Computed values

compound & space group & system & method & remark & formation energy per atom [eV/atom] & expt. \\
\hline
Cs3 O8 Sb3 & No. 5 & no spin & r2SCAN & - & -1.52 & - \\
Ir1 Sb2 & No. 14 & - & r2SCAN & - & -0.43 & - \\
C2 Mo3 N2 Ti1 & No. 164 & - & mBEEF & doubtful: it includes the strain energy of another functional's geometry & -0.39 & - \\
Ho1 K3 S6 Tm2 & No. 12 & - & r²SCAN+rVV10 & - & -2.21 & - \\
FeOCl & Pmmn & - & r²SCANh & - & -1.55 & formation enthalpy = -99.1 kcal/mol, or -1.43 eV/atom (298 K) \\
Ce1 Na1 P2 Se6 & No. 14 & - & vdW-DF-cx & - & -0.73 & - \\
SrCaPd2O6 & Amm2 & - & MS2 & - & -1.70 & - \\
Al1 Ba2 O6 Os1 & No. 225 & - & r2SCAN & - & -2.55 & - \\
oP10-chromium tetraboride & - & - & r2SCAN & - & -0.26 & - \\
Ag1 Al5 Co4 & No. 123 & - & PBEsol & - & -0.52 & - \\
HfH2SeS & C2/m & - & r²SCAN+D3(BJ) & - & -1.01 & - \\
As2 Ca1 Hf1 O8 & No. 119 & - & r2SCAN & - & -2.38 & - \\